Computed values

Q: What does PBEsol give for HfC (hafnium carbide) [Fm-3m, cubic] (constrained to the TiC lattice)?
A: The density of states within about 0.2 eV of the Fermi level is 0.123 states/eV per atom.

Task: estimate the PET-OMAD-S (machine-learned potential) result for zincblende SnGe.
Answer: volume 28.5 Å³ per atom

Q: What does r2SCAN give for BeCd3Te4 [P-43m, cubic]?
A: The electronic permittivity is 7.43.

Task: estimate the rSCAN result for KRbTe [F-43m, cubic].
Answer: mean electron effective mass 0.31 electron masses

Q: What does r2SCAN give for Li7Al12 [F-43m]?
A: The calculated band gap is 0.00 eV.

Task: estimate the r2SCAN result for PdRh2NiMn4 [P4/mmm, tetragonal].
Answer: volume 13.9 Å³ per atom

Q: What does HSE06 give for GaCd2CuTe4 [I-42m, tetragonal]?
A: The calculated least direct gap is 1.34 eV.

Task: estimate the LDA result for K2CuBr4 [P4/mmm] (on the lattice of K2PdBr4) (remark: doubtful).
Answer: density of states within about 0.2 eV of the Fermi level 0.394 states/eV per atom